Task: estimate the DFT-LDA result for Ca3GaAsO3 (space group P63/mmc).
Answer: enthalpy of formation -2.07 eV/atom

Q: What does r²SCAN+rVV10 give for CaSeO3 (space group Pnma)?
A: The enthalpy of formation is -2.07 eV/atom.

Q: What does vdW-DF give for Sr2ScAgO6 (space group Fm-3m) (remark: doubtful: it includes the strain energy of another functional's geometry)?
A: The enthalpy of formation is -2.17 eV/atom.

Q: What does GGA-PBEsol give for In3Lu4Ga (space group P4/mmm)?
A: The enthalpy of formation is -0.47 eV/atom.

Task: estimate the r²SCAN result for TlZr2TaO8 (space group Cmmm).
Answer: enthalpy of formation -2.89 eV/atom

Q: What does r²SCAN+U+rVV10 give for alpha-Fe2O3 (space group R-3c)?
A: The enthalpy of formation is -1.72 eV/atom.
Experimentally, Fe2O3 (R-3c) has a formation enthalpy of -822.2 kJ/mol (trigonal, 293 K).

Task: estimate the r²SCAN+rVV10 result for Y6As5 (space group C2/m).
Answer: enthalpy of formation -1.64 eV/atom

Q: What does r²SCAN give for half-Heusler MnCoSb?
A: The enthalpy of formation is -0.14 eV/atom.

Q: What does r²SCAN+rVV10 give for InSnF3 (space group P21/m)?
A: The enthalpy of formation is -2.17 eV/atom.

Task: estimate the r²SCAN result for LiSrAuS2 (space group P2/c).
Answer: enthalpy of formation -1.45 eV/atom

Task: estimate the r²SCAN result for CeHo5N6 (space group C2/m).
Answer: enthalpy of formation -1.98 eV/atom

Q: What does SevenNet-0 (machine-learned potential) give for YFeC2 (space group Amm2)?
A: The enthalpy of formation is -0.35 eV/atom.

Q: What does r²SCAN+rVV10 give for Ba2AuPaTe5 (space group Cmc21)?
A: The enthalpy of formation is -1.33 eV/atom.

Q: What does r²SCAN give for SrAg4Ga2 (space group P42/mnm)?
A: The enthalpy of formation is -0.21 eV/atom.

Q: What does r²SCAN+rVV10 give for Cs2TlAcBr6 (space group P21/c)?
A: The enthalpy of formation is -1.94 eV/atom.

Q: What does r²SCAN give for La5Ni2Zn (space group I4/mcm)?
A: The enthalpy of formation is -0.21 eV/atom.

Task: estimate the r²SCAN result for Ca4Au2O9 (space group P-3c1).
Answer: enthalpy of formation -1.69 eV/atom

Task: estimate the DFT-LDA result for ScInSb2Te6 (space group R3m).
Answer: enthalpy of formation -0.43 eV/atom

Q: What does rMS-RPBEl give for W2NbSi6 (space group Fmmm) (remark: doubtful: it includes the strain energy of another functional's geometry)?
A: The enthalpy of formation is -0.37 eV/atom.

Q: What does r²SCAN give for Y2MnRu3 (space group P63/mmc)?
A: The enthalpy of formation is -0.31 eV/atom.

Task: estimate the HSE result for Zr4NiSi4 (space group C2/m) (remark: doubtful: it includes the strain energy of another functional's geometry).
Answer: enthalpy of formation -1.01 eV/atom

Q: What does PET-OMAD-S (machine-learned potential) give for LiMgYAg (space group F-43m) (1 + 1 superlattice)?
A: The enthalpy of formation is -0.09 eV/atom.

Q: What does DFT-LDA give for Au5Al (space group Cmmm) (remark: doubtful: it includes the strain energy of another functional's geometry)?
A: The enthalpy of formation is -0.17 eV/atom.

Q: What does r²SCAN give for Ti4Pd3Cu4 (space group Immm)?
A: The enthalpy of formation is -0.35 eV/atom.

Task: estimate the r²SCAN result for Ti3V5Co8Cu3Si8 (space group Pmm2).
Answer: enthalpy of formation -0.47 eV/atom

Task: estimate the SevenNet-0 (machine-learned potential) result for BaRhAs2 (space group R-3m) (remark: doubtful: it relaxed to a cell whose proportions differ from the given one's by over 8%).
Answer: enthalpy of formation -0.76 eV/atom

Q: What does r²SCAN give for NbAg2Au8 (space group C2/m)?
A: The enthalpy of formation is -0.06 eV/atom.

Task: estimate the HSE result for Cd2ZnSe3 (space group Cc).
Answer: enthalpy of formation -0.79 eV/atom

Task: estimate the r²SCAN result for Sc4PS3 (space group I4/mmm).
Answer: enthalpy of formation -2.05 eV/atom

Q: What does r²SCAN+rVV10 give for YSc4Sb5 (space group Immm)?
A: The enthalpy of formation is -1.17 eV/atom.

Task: estimate the r²SCAN result for a random solid solution of B0.964Ga0.036As (space group F-43m).
Answer: enthalpy of formation -0.09 eV/atom

Q: What does r²SCAN give for LaNb3Ga2B4 (space group C2/c)?
A: The enthalpy of formation is -0.77 eV/atom.